When YNiO3 in Pnma is calculated with PBEsol+DMFT (remark: doubtful: the cell's symmetry or starting geometry may have kept it from a lower structure), the maximum long-time d-shell magnetic moment in the paramagnetic phase is 0.663 μ_B and the largest unscreened (instantaneous) d-shell local moment is 1.381 μ_B. When PtFe₂MnB₂ in I4₁md is calculated with r²SCAN, the largest site-resolved magnetic moment is 3.04 μ_B, the magnetisation μ0M is 0.00 T, the abs(P(EF)) is 0.00 % and the ferromagnetic stabilization energy relative to the lowest competing magnetic order is -47 meV per magnetic atom. When CuYOS in P4/nmm (at 5 GPa) is calculated with HSE, the lowest zone-center optical phonon frequency (negative if imaginary) is 68.59 cm^-1. We ran r²SCAN on Pd2PtAg in R3m and found that its magnetic moment is 0.17 μ_B/atom.